Hf3Pd4Bi2Sb2 [I-42m] (at 600 K) was studied in r2SCAN, where its κph ∥ a equals 3.0 W/mK, its lattice contribution to the b-axis thermal conductivity equals 3.0 W/mK and its κ_lat (c axis) equals 2.8 W/mK. TlCa₂MnCl₈ (thallium calcium manganese chloride) [#10] was studied in r2SCAN+U+rVV10, where its ΔE_hull equals 70 meV per atom, its crystallographic density Dx equals 3.26 g/cc and its ΔHf (incl. SOC) equals -1.940 eV/atom. Within PBEsol, Mo2CuAl [I4/mmm] (remark: doubtful: the cell is unstable against strain in DFT) is found to have an elastic modulus C11 of 234.5 GPa, an elastic modulus C12 of 274.1 GPa, an elastic modulus C13 of 133.8 GPa, an elastic modulus C33 of 298.8 GPa and an elastic modulus C44 of 110.9 GPa. Within r2SCAN with spin–orbit coupling, Rb₂Al₂V₂O₉ (rubidium aluminum vanadium oxide) [#2] is found to have a VB spin splitting of 0.00 meV, a valence-band linear Rashba/Dresselhaus spin-splitting coefficient of 0.00 eV Å, a spin-orbit-induced spin splitting in the conduction band of 0.00 meV and a spin-splitting parameter α of the conduction band of 0.00 eV Å. Within r2SCAN, ZnMgSeS [#160] is found to have a formation energy per atom of -1.24 eV/atom. SrCu₂B₂O₆ [#121] was studied in r2SCAN and HSE06, where its peak electromechanical coupling k² of the shear thickness mode equals 0.1 %, its largest effective transverse piezoelectric coefficient of a clamped film equals 0.04 C/m² and its maximum piezoelectric energy-harvesting figure of merit (FOM) equals 0 GPa. Interstitial H in YCo₃O₆ (yttrium cobalt oxide) [#12] was studied in HSE06, where its (+1/0) defect level above the top of the valence band equals 2.18 eV and its (+1/0) defect level below the bottom of the conduction band equals 1.99 eV. Within r2SCAN, intermetallic HfNbCu₂Sn₄ [#99] is found to have a 450 nm reflectance of 53 %, a 550 nm reflectance of 57 %, a 633 nm reflectance of 56 % and a 650 nm reflectance of 57 %. Within r2SCAN, intermetallic YMgCo [#63] is found to have a mean-field estimate of the ordering temperature of 1410 K, a Curie–Weiss temperature of 1190 K, a bandwidth of spin-wave excitations of 1550 meV and a fastest spin-wave speed of 95 km s⁻¹. Hf₂Pt₆C (hafnium platinum carbide) [#225] was studied in HSE06, where its calculated band gap equals 0.00 eV. SrGa₂P₂ (strontium gallium phosphide) [#14] was studied in r2SCAN, where its shortest Ga–P bond length equals 2.40 Å and its shortest Sr–P bond length equals 3.06 Å. MgV₂O₆ (magnesium vanadium oxide) [#12] was studied in r2SCAN, where its Vzz(Mg) equals -1.78 ×10²¹ V/m², its asymmetry parameter η of the Mg EFG tensor equals 0.87, its Mg quadrupolar coupling magnitude equals 8.58 MHz, its frequency of the uppermost Mg NQR line equals 2.32 MHz, its Vzz(V) equals -2.28 ×10²¹ V/m² and its asymmetry parameter η of the V EFG tensor equals 0.75. intermetallic In₃Ga [#63] was studied in r2SCAN, where its L* (CIELAB colour) equals 96, its CIELAB red-green coordinate a* equals 0.00, its CIELAB b* equals 0.00 and its chroma in the CIE L*a*b* colour space equals 0.00. Within r2SCAN, MoRuP [P-62m] is found to have a free-carrier plasma frequency of 2.18 eV, a root mean square (RMS) electron velocity on the Fermi surface of 2.05 ×10⁵ m/s, a resistivity–mean free path product (ρλ) of 23.3 ×10⁻¹⁶ Ω m², an ωp,min of 1.93 eV, a maximum plasma energy ħω_p of 2.29 eV and an electrical resistivity times electron mean free path (ρ·λ) for transport along the best axis of 21.7 ×10⁻¹⁶ Ω m². Within r2SCAN, LaY3Sc4O12 [Pm] is found to have a constant-volume specific heat (Cv, 298 K) of 0.509 J g⁻¹ K⁻¹. Within r2SCAN+U, FeLiSi₂O₆ pyroxene [#14] is found to have an average Bader volume per Li atom of 3.4 Å3, an average Bader volume per Fe atom of 7.6 Å3, an average Bader volume per Si atom of 2.7 Å3 and an average Bader volume per O atom of 14.6 Å3. Within r2SCAN, LaNi5H7 [P63mc] (remark: the magnetic order is undecided) is found to have a largest site-resolved magnetic moment of 0.36 Bohr magnetons, a μ_0M_s of 0.00 T, a magnitude of the spin polarization at the Fermi level of 0.00 % and a ferromagnetic stabilization energy relative to the lowest competing magnetic order of -3 meV per magnetic atom. Ca3Zn2Ga [P4/mmm] (-0.5% biaxial strain in the (100) plane) was studied in HISS, where its calculated band gap equals 0.00 eV. SbAs3Te6 [P21/m] was studied in r2SCAN+rVV10, where its volume equals 31.3 Å3/atom. Within r2SCAN, Rb₂UO₄ (rubidium uranium oxide) [#139] is found to have an in-plane (ab) hole effective mass of 3.3 m_e and a hole effective mass along the c axis of 3.0 m_e. AgZnF₆ (silver zinc fluoride) [#163] was studied in r2SCAN with spin–orbit coupling, where its orbital contribution to the Ag magnetic moment with spins oriented along [1 0 −0.56] equals 0.036 Bohr magnetons, its orbital contribution to the Zn magnetic moment with spins oriented along [1 0 −0.56] equals 0.000 Bohr magnetons, its orbital magnetic moment of silver with spins along [120] equals 0.042 Bohr magnetons and its orbital magnetic moment of zinc with spins along [120] equals 0.002 Bohr magnetons. Mn3CuC [Pm-3m] was studied in r2SCAN, where its compression modulus equals 116 GPa. Within r2SCAN, intermetallic CoNi₁₂Ga₃ [#123] is found to have a maximum ρλ over the transport axes of 20.8 ×10⁻¹⁶ Ω m² and a transport spin polarisation of 37 %. AuPO₄ [#82] was studied in r2SCAN, where its formation energy per atom equals -1.37 eV/atom.